DFT (PBEsol) run on RuAl2N3 (Pmmn, no. 59) finished: unit cell volume = 105.4 Å³, number of formula units Z = 2
DFT-LDA run on YInO3 (Pnma) finished: unit-cell volume (20 atoms) = 251.0 Å³
PET-MAD-S 1.6 (machine-learned potential) run on MgSO4 (Cmcm) finished: unit cell volume = 264.3 Å³, number of formula units Z = 4, volume per atom = 11.01 Å³
r2SCAN meta-GGA run on CsAuHg (P213, no. 198) finished: cell volume = 448.7 Å³, number of atoms in the cell = 12
r2SCAN meta-GGA run on Ba3Gd(BO3)3 (R-3, no. 148) finished: cell volume (hexagonal axes) = 1399 Å³, number of atoms in the cell = 96
DFT (PBEsol) run on Cd5Se4Te (I4/mmm, no. 139) finished: cell volume V (20 atoms) = 465.5 Å³
BEEF-vdW run on D022 TaPt3 finished: conventional cell volume = 128.6 Å³, number of formula units Z = 2
DFT (PBE) run on TaMo3 (Fm-3m, no. 225) finished: cell volume V (16 atoms) = 261.8 Å³
r2SCAN meta-GGA run on CsSrBiBr6 (P-31c, no. 163) finished: volume of the conventional unit cell (18 atoms) = 811.5 Å³, volume per atom = 45.08 Å³
SevenNet-l3i5 (machine-learned potential) run on Nb2S5 (I4/mmm, no. 139) finished: cell volume V (14 atoms) = 495.6 Å³
DFT (PBE) run on SrNdZnTaO6 (F-43m, no. 216) (remark: not the ground state) finished: conventional cell volume (Z = 4) = 520.5 Å³
r2SCAN meta-GGA run on InAgAs2 (P2/m, no. 10) finished: volume of the conventional unit cell (Z = 1) = 91.07 Å³